First-principles data

formula & space group & theory & remark & net magnetic moment [μB per formula unit] \\
\hline
Cu2F8GdNa & I422 & DFT (r2SCAN) & - & 5.00 \\
Na2SSe & P-3m1 & r2SCAN+rVV10 & - & 0.00 \\
CCeNTh & P4/mmm & DFT (r2SCAN) & the magnetic order is undecided & 0.00 \\
Cs3AuSn4 & Pmmn & DFT (r2SCAN) & - & 0.00 \\
BaCoO2 & Cmcm & DFT (PBEsol) & other calculations of this phase find no net moment & 1.02 \\
Co4IrTi & F-43m & vdW-DF-C09 & - & 5.74 \\
Re4S3Te5 & R3m & r2SCAN+rVV10 & - & 0.00 \\
F7K & I-43m & DFT (r2SCAN) & - & 0.00 \\
FeInSi2Sr2 & Pnma & DFT (PBE) & another spin order may be lower & 0.76 \\
CsF4H3 & R3c & DFT (r2SCAN) & - & 0.00 \\
Rh2Ag3Zn3 & Pmma & DFT (r2SCAN) & - & 0.00 \\
GaNTi3 & Pm-3m & DFT (r2SCAN) & - & 0.00 \\
As2K2PdS5 & Cmcm & DFT (r2SCAN) & - & 0.00 \\
OSY & Cmce & DFT (r2SCAN) & - & 0.00 \\
CoAu3 & P4/mmm & DFT (LDA) & not the ground state & 1.59 \\
Cl8Na5V & Cmmm & r2SCAN+U+rVV10 & - & 2.00 \\